Computed values

1. SrHfSi2O7 (space group P21/c): DFT (r2SCAN) E_above_hull 0.0 meV atom⁻¹, cohesion energy 6.77 eV atom⁻¹, volumetric mass density 4.95 g/cm3, formation energy E_f calculated with spin–orbit coupling (SOC) -3.369 eV atom⁻¹
2. K₃NpO₄(OH)₂·2H₂O (space group P2₁/c): DFT (r2SCAN) E_above_hull 0.0 meV atom⁻¹, cohesion energy 4.19 eV atom⁻¹, volumetric mass density 3.71 g/cm3, formation energy E_f calculated with spin–orbit coupling (SOC) -1.785 eV atom⁻¹
3. C₂H₆N₄NaO₄P (space group C2/c): r2SCAN+rVV10 E_above_hull 38 meV atom⁻¹, cohesion energy 4.57 eV atom⁻¹, volumetric mass density 2.00 g/cm3
4. PtSrO₃ (space group P6₃mc): DFT (r2SCAN) E_above_hull 67 meV atom⁻¹, cohesion energy 4.85 eV atom⁻¹, volumetric mass density 7.57 g/cm3, formation energy E_f calculated with spin–orbit coupling (SOC) -1.669 eV atom⁻¹
5. MnFr₂I₅ (space group I4mm): r2SCAN+U+rVV10 E_above_hull 72 meV atom⁻¹, volumetric mass density 4.96 g/cm3, formation energy E_f calculated with spin–orbit coupling (SOC) -1.144 eV atom⁻¹
6. C13H15F5OZn (space group P-1): r2SCAN+rVV10 E_above_hull 272 meV atom⁻¹, cohesion energy 4.55 eV atom⁻¹, volumetric mass density 1.74 g/cm3
7. C2H5N3OS (space group P21/c): r2SCAN+rVV10 E_above_hull 169 meV atom⁻¹, cohesion energy 4.22 eV atom⁻¹, volumetric mass density 1.63 g/cm3
8. YbCsP₂O₇ (space group P2₁/c): DFT (r2SCAN) E_above_hull 0.0 meV atom⁻¹, cohesion energy 5.48 eV atom⁻¹, volumetric mass density 4.41 g/cm3, formation energy E_f calculated with spin–orbit coupling (SOC) -2.826 eV atom⁻¹
9. RhNiTlCl₆ (space group P312): r2SCAN+U+rVV10 E_above_hull 44 meV atom⁻¹, volumetric mass density 4.17 g/cm3, formation energy E_f calculated with spin–orbit coupling (SOC) -0.937 eV atom⁻¹
10. TlInSe₂O₈ (space group C2/m): DFT (r2SCAN) E_above_hull 0.0 meV atom⁻¹, cohesion energy 3.70 eV atom⁻¹, volumetric mass density 5.06 g/cm3, formation energy E_f calculated with spin–orbit coupling (SOC) -0.997 eV atom⁻¹
11. Pb3Se2At2 (space group C2/m): r2SCAN+rVV10 E_above_hull 32 meV atom⁻¹, volumetric mass density 7.76 g/cm3, formation energy E_f calculated with spin–orbit coupling (SOC) -0.467 eV atom⁻¹
12. ZnCo(PO4)(OH) (space group P-1): r2SCAN+U E_above_hull 0.0 meV atom⁻¹, volumetric mass density 3.70 g/cm3